Calculated properties

Q: What does r²SCAN give for Nb2MnPd (P4/mmm, No. 123)?
A: The mean Mn spin moment together with the spin it induces in its surroundings is 3.23 μB.

Task: estimate the r2SCAN+U+rVV10 result for CsAgMnCl4 (P21/m, No. 11).
Answer: mean Mn spin moment together with the spin it induces in its surroundings 5 μB

Task: estimate the r²SCAN result for BiSnIrO6 (P-31c, No. 163).
Answer: mean Ir spin moment together with the spin it induces in its surroundings 1.97 μB

Task: estimate the r²SCAN result for VNi4Ga3 (P4/mmm, No. 123).
Answer: mean V spin moment together with the spin it induces in its surroundings 2.12 μB

Q: What does r²SCAN give for La3NiInS7 (P63, No. 173)?
A: The mean Ni spin moment together with the spin it induces in its surroundings is 2 μB.

Q: What does r²SCAN give for Sm3NiAlS7 (P63, No. 173)?
A: The mean Ni spin moment together with the spin it induces in its surroundings is 1.92 μB.

Task: estimate the r²SCAN result for Mg2CoO4 (Fd-3m).
Answer: mean Co spin moment together with the spin it induces in its surroundings 4.9 μB

Task: estimate the r²SCAN result for Sr3Cu2Fe2O5Se2 (I4/mmm).
Answer: mean Fe spin moment together with the spin it induces in its surroundings 4.7 μB